Calculated properties

| Crystal | Symmetry | System | Theory | Remark | Result | observed |
|---|---|---|---|---|---|---|
| MgAg6Al5 | Cmmm | - | r2SCAN | - | shear modulus 19.1 GPa; elastic modulus (E) 53.7 GPa; transverse contraction ratio 0.40; mass density 6.72 g cm⁻³; B 93.4 GPa; elastic anisotropy index Aᵁ 0.73 | - |
| Ca3Ga3SbSi2O14 | P321 | valence-band holes | r2SCAN with spin–orbit coupling | The holes are so heavy that they may hop rather than move in bands, which the calculation assumes | highest power factor normalised by the relaxation time at room temperature 12 ×10¹⁰ W/(m K² s); highest power factor normalised by the relaxation time at 600 K 13 ×10¹⁰ W/(m K² s); highest power factor normalised by the relaxation time at 900 K 12 ×10¹⁰ W/(m K² s) | - |
| Cs5AuPoO2 | P4/mmm | - | r2SCAN+rVV10 shifted to the HSE06 gap | - | theoretical blueshift of the absorption onset from the bandgap 0.53 eV; direct absorption edge (α = 10 μm⁻¹) 3.30 eV; absorption coefficient at 589 nm from direct transitions 0.00 per μm; η_max of an ideal 0.5 μm thick solar cell (direct transitions only) 6.5 % | - |
| Y4RuZn | C2/c | - | r2SCAN | - | Y 4d contribution to N(EF) in states per eV per Y atom 0.89; Ru 4d contribution to N(EF) in states per eV per Ru atom 0.33; Zn 3d contribution to N(EF) in states per eV per Zn atom 0.012 | - |
| ScNiGa2 | Cmcm | - | r2SCAN | - | temperature coefficient of resistance (TCR) at room temperature 0.37 % per K; resistivity ρ at T = 77 K 2.8 uOhm cm; 8 nm wire resistivity at room temperature along the best of three axes 25 uOhm cm; current-weighted electron mean free path at room temperature 8.5 nm; Drude momentum relaxation time at room temperature 15 fs; Wiedemann–Franz electronic thermal conductivity at room temperature 38 W/(m K) | - |
| Nb14FePt | P4/mmm | - | r2SCAN | - | elastic constant C11 287 GPa; elastic constant C12 132 GPa; elastic constant C13 129 GPa; elastic constant C33 282 GPa; elastic constant C44 55.0 GPa; elastic constant C66 46.8 GPa | - |
| TaNiSb | P6_3/mmc | - | PET-OMat-S (machine-learned potential) | - | formation energy per atom 0.0 eV per atom | - |
| K3Na2SnAs3 | Cmce | - | r2SCAN+rVV10 shifted to the HSE06 gap | - | long-wavelength refractive index 2.64; high-frequency dielectric constant ε∞ 6.99; RI at 589 nm 3.21; static electronic birefringence 0.120; birefringence Δn at 589 nm 0.258; direct absorption edge (α = 1 μm⁻¹) 1.47 eV | - |
| C8H9NS | P2_1/c | - | r2SCAN+rVV10 | - | elastic constant C11 18.5 GPa; elastic constant C12 6.9 GPa; elastic constant C13 11.0 GPa; elastic constant C22 15.7 GPa; elastic constant C23 11.2 GPa; elastic constant C33 28.6 GPa | - |
| Mg5Sn2Si2 | Cmce | - | r2SCAN | - | mean Bader charge on magnesium atoms 1.55 e; mean Bader charge on tin atoms -1.53 e; mean Bader charge on silicon atoms -2.34 e | - |
| KHg2NpBr8 | P-1 | - | r2SCAN+rVV10 | - | magnetic moment at the Np site 3.75 μB | - |
| Na2FeGeS4 | I-4 | - | r2SCAN shifted to the HSE06 gap | - | n⊥c (λ = 589 nm) 2.24; refractive index nc at 589 nm 2.17 | - |
| RbSn | I4_1/acd | - | r2SCAN | - | hull distance 0.0 meV per atom; cohesive energy of the solid 2.38 eV per atom; mass density 4.00 g cm⁻³; spin-orbit-corrected formation energy per atom -0.374 eV per atom | - |
| SbP5 | Cm | - | r2SCAN | signs depend on the cell's orientation | SHG coefficient d33 -559 pm/V; SHG coefficient d11 142 pm/V; SHG coefficient d13 140 pm/V; SHG coefficient d31 -72.6 pm/V; SHG coefficient d12 -27.5 pm/V; SHG coefficient d32 -25.8 pm/V | - |
| BiNiNpO6 | P-31c | - | r2SCAN+U | - | Bader volume averaged over Bi sites 17.7 Å³; Bader volume averaged over Ni sites 8.8 Å³; Bader volume averaged over Np sites 13.1 Å³; Bader volume averaged over O sites 13.9 Å³ | - |
| C12H13CuN3O6 | P-1 | - | HSE06 | - | theoretical Eg (direct) 2.41 eV | - |
| C28H28Br2N2O12 | P-1 | - | r2SCAN+rVV10 | - | effective mass of holes at 19° to the c-axis 2.0 m0; effective mass of holes at 26° to the a-axis 11 m0; effective hole mass at 14 degrees from the direction perpendicular to the a–c plane 38 m0 | - |
| TaWMo2P4 | Fmm2 | - | r2SCAN | - | formation energy per atom -0.7 eV per atom | - |
| La4Bi2N2S | C2/m | - | r2SCAN+rVV10 | - | intraband plasma frequency 2.02 eV; root-mean-square Fermi velocity 4.47 ×10⁵ m/s; resistivity–mean free path product (ρλ) 57.1 ×10⁻¹⁶ Ω m²; minimum unscreened plasma frequency 0.58 eV; maximum plasma frequency 2.46 eV; product of bulk resistivity and mean free path (ρ0λ) along the optimal axis 37.5 ×10⁻¹⁶ Ω m² | - |
| ZnBeSi2N4 | P21 | - | the study of doping limits (r2SCAN, against HSE06's band edges) | - | p-type doping limit relative to the valence band maximum 1.81 eV; n-type doping limit (E_CBM − EF) 1.78 eV | - |
| CaNiCrO(PO4)2 | Pnma | - | r2SCAN+U | - | shear modulus 47 GPa; elastic modulus (E) 121 GPa | - |
| Al0.8125Ga0.1875N/Al0.25Ga0.75N heterojunction, strained to AlN (0001) | - | - | HSE06 with spin–orbit coupling | this method failed a lab check: barrier for holes | valence-band offset (first layer minus the second layer) -0.557 eV | - |
| Ca2LaRuC4 | C2/m | - | r2SCAN | - | interband contribution to ε2 at 3 eV 8.8; interband contribution to ε2 at 5 eV 5.2 | - |
| LaLuAg2Cu2Zn6 | Imm2 | +1.6% biaxial strain in the (010) plane, other dimensions held | r2SCAN | - | lowest Γ-point phonon frequency excluding acoustic modes (imaginary reported as negative) 48.17 1/cm | - |
| HfIrAl | P-62m | - | r2SCAN | - | resistivity × MFP, worst axis 32.1 ×10⁻¹⁶ Ω m² | - |
| SnS2 | P63/mmc | - | r2SCAN+rVV10 shifted to the HSE06 gap | - | n⊥c (λ = 589 nm) 2.66; refractive index nc at 589 nm 2.40 | SnS2 (P-3m1): refractive index = 2.85 (in the basal plane), refractive index = 2.16 (along c) |
| BaSn2IF5 | Pmma | mobile electrons | HSE06 with spin–orbit coupling | - | thermoelectric power at room temperature and a carrier density of 1e+18 cm⁻³ -414 μV/K; thermoelectric power at room temperature and a carrier density of 1e+19 cm⁻³ -223 μV/K; thermoelectric power at room temperature and a carrier density of 1e+20 cm⁻³ -79 μV/K; thermoelectric power at room temperature and a carrier density of 1e+21 cm⁻³ -57 μV/K | - |
| LiCoPO4 | C2/c | at 600 K | r2SCAN+U | - | lattice component of thermal conductivity (κl) 3.8 W/(m K); phonon thermal conductivity of the isotopically pure crystal 3.8 W/(m K); lattice thermal conductivity of a polycrystal with 100 nm grains 3.3 W/(m K); lattice thermal diffusivity 1.0 mm²/s; CV per unit volume 3.71 MJ/(m³ K); specific-heat-weighted anharmonic phonon linewidth in percent of frequency 7.6 | - |
| HfIrSn | F-43m | - | r2SCAN | - | shear modulus 49 GPa | - |
| CaPtO3 | Pnma | - | r2SCAN | - | average frequency weighted by the Ca partial VDOS 235 1/cm; average frequency weighted by the Pt partial VDOS 186 1/cm; average frequency weighted by the O partial VDOS 438 1/cm | - |
| NbO2I | Pnma | at 600 K | r2SCAN+rVV10 | - | lattice thermal conductivity (κl) along [100] 0.70 W/(m K); lattice contribution to the b-axis thermal conductivity 5.6 W/(m K); phonon thermal conductivity parallel to c 6.2 W/(m K) | - |
| Sc7Sb2Te2 | Imm2 | - | r2SCAN | - | number of electrons in occupied 3d states per Sc atom 2.0; occupied Sc 3d band center relative to the Fermi level -1.60 eV; number of electrons in occupied 5s states per Sb atom 1.5; occupied Sb 5s band center relative to the Fermi level -10.28 eV; number of electrons in occupied 5p states per Sb atom 4.0; occupied Sb 5p band center relative to the Fermi level -3.49 eV | - |